Computed values

Q: What does r2SCAN give for CsSr2PuO5 (space group Immm)?
A: The electron effective mass m* is 38.00 m_e.

Q: What does PBEsol give for chalcopyrite MgGeAs2 (at 1 GPa)?
A: The electron effective mass m* is 0.07 m_e.

Task: estimate the r2SCAN result for BaCaW2O8 (space group I-4) (remark: doubtful).
Answer: electron effective mass m* 2.10 m_e

Q: What does r2SCAN give for Ca2Te3O8 (space group P-1)?
A: The electron effective mass m* is 1.90 m_e.

In the lab, unstrained SiC (15R, R3m) shows an electron mass of 1 m_e.
Task: estimate the GFN1-xTB (tight binding) result for 15R-SiC (space group R3m) (-1.6% uniaxial strain along [1-100]).
Answer: electron effective mass m* 0.55 m_e

Task: estimate the r2SCAN result for Ca2PoF2 (space group I4/mmm).
Answer: electron effective mass m* 1.10 m_e

Task: estimate the r²SCAN+D3(BJ) result for ordered Ga0.5Al0.5Se (space group P-6m2) (biaxially strained by -2% in the (0001) plane).
Answer: electron effective mass m* 0.60 m_e

Q: What does MVS give for BaGa2O4 (space group P6_322)?
A: The electron effective mass m* is 0.40 m_e.

Q: What does r²SCAN+rVV10 give for ZnPdBr6 (space group C2/m)?
A: The electron effective mass m* is 0.38 m_e.

Q: What does r²SCAN+rVV10 give for Tl2InGaBr6 (space group R-3)?
A: The electron effective mass m* is 0.42 m_e.

Q: What does r2SCAN give for Ba2SbH (space group P4/nmm)?
A: The electron effective mass m* is 0.25 m_e.

Task: estimate the r²SCAN+rVV10 result for Rb2MgIBr3 (space group Immm).
Answer: electron effective mass m* 0.39 m_e

Q: What does r2SCAN give for SrPb4SeS4 (space group Imm2) (remark: doubtful)?
A: The electron effective mass m* is 0.40 m_e.

Task: estimate the r²SCAN+rVV10 result for POCl2F (space group P2_1/c).
Answer: electron effective mass m* 1.00 m_e

Q: What does PBEsol give for MgLa2SiO6 (space group R-3)?
A: The electron effective mass m* is 1.01 m_e.

Task: estimate the r2SCAN result for CsTlHg2F8 (space group P2/m).
Answer: electron effective mass m* 0.80 m_e

Task: estimate the r²SCAN+rVV10 result for Na2CeAcSe4 (space group P2/m).
Answer: electron effective mass m* 18.00 m_e

Q: What does BLYP give for Cs3H2F (space group Immm) (remark: doubtful)?
A: The electron effective mass m* is 0.82 m_e.

Task: estimate the r²SCAN+rVV10 result for C9H19AlN2 (space group Pmmn).
Answer: electron effective mass m* 4.40 m_e

Q: What does r2SCAN give for CsNaCd2As2 (space group P-3m1)?
A: The electron effective mass m* is 0.09 m_e.

Task: estimate the r²SCAN+rVV10 result for Ca4Tl4S4BrCl3 (space group R3m).
Answer: electron effective mass m* 1.14 m_e

Q: What does r2SCAN give for CsK(BH4)2 (space group R-3m)?
A: The electron effective mass m* is 0.64 m_e.

Q: What does r²SCAN+rVV10 give for InCl (space group Cmcm)?
A: The electron effective mass m* is 0.38 m_e.

Task: estimate the r²SCAN+rVV10 result for C18H8BrClF2O3 (space group P-1).
Answer: electron effective mass m* 1.80 m_e